RhPt₂Ga₂ (Cmmm, No. 65) by r2SCAN meta-GGA → volume of the unit cell (10 atoms) 147.9 Å³
Si₃Ge₂Sn (P3m1, No. 156) by DFT (PBEsol) → unit-cell volume (Z = 2) 276.9 Å³
V₂O₅ (Cm, No. 8) by r2SCAN+rVV10 → unit cell volume (70 atoms) 879.2 Å³
Co₂HfSi₂ (I4/mmm, No. 139) by DFT (PBEsol) → cell volume (10 atoms) 130.7 Å³, volume per atom 13.07 Å³
Cd₃Zn₂TeS₄ (Imm2, No. 44) by r2SCAN+rVV10 → conventional cell volume 480.2 Å³, number of formula units Z 2
Na₃Cu₂₆ (P4/mmm, No. 123) by r2SCAN+rVV10 → unit cell volume 401.9 Å³, number of formula units Z 1
Ba₂BiO₃I (P3m1, No. 156) by r2SCANh → unit cell volume 223.0 Å³, number of atoms in the cell 7
Sc₆As₂PSb₂Bi (C2/m, No. 12) by r2SCAN meta-GGA → volume of the unit cell 548.3 Å³, number of formula units Z 2